We ran DFT (LDA) on MoPt2-type VPt2 and found that its cell volume V (Z = 2) is 83.19 Å³. When YScV2O8 [I-4m2] is calculated with DFT-r2SCAN, the cell volume V (Z = 2) is 300.5 Å³.